Simulation summary

[r2SCAN+U] LiFeP₂O₇ (lithium iron(III) pyrophosphate) [P2₁, #4], 300 K: κL = 4.0 W m-1 K-1, κL (isotopically pure) = 4.0 W m-1 K-1, κL at 100 nm grain size = 2.7 W m-1 K-1, thermal diffusivity of the lattice = 1.7 mm²/s, heat capacity at constant volume (Cv) = 2.27 MJ/(m³ K), mode-heat-capacity-weighted average anharmonic linewidth as a percentage of frequency = 2.0
[HSEsol] Sr-Ca-Zn compound Sr₄CaZn [P4/mmm, #123]: K0 = 15 GPa
[HSE] Mo3Ag [Cmmm]: calculated band gap = 0.00 eV
[r²SCAN] cubic SrSnO3 [Pm-3m]: modulus of elasticity in shear = 102 GPa, Young's modulus (Y) = 254 GPa
[r²SCAN] zirconium indium nitride Zr₆In₂N [Fm3̄m, #225]: volume = 20.3 Å³/atom
[PET-OMat-S (machine-learned potential)] barium aluminum lead antimonide Ba₆AlPbSb [P6̄, #174]: volume = 44.9 Å³/atom
[r2SCAN shifted to the HSE06 gap] rubidium potassium rhenium hydride RbKReH₉ [Pnma, #62]: zero-frequency electronic refractive index = 1.69, high-frequency dielectric constant ε∞ = 2.87, n at 589 nm = 1.72, birefringence Δn at long wavelengths = 0.007, birefringence at a wavelength of 589 nm = 0.007, reciprocal dispersive power = 39
[r2SCANh, of the electrons alone, at long wavelengths] zirconium niobium oxide ZrNbO₄ [C2/m, #12]: birefringence Δn = 0.407, refractive index n = 2.312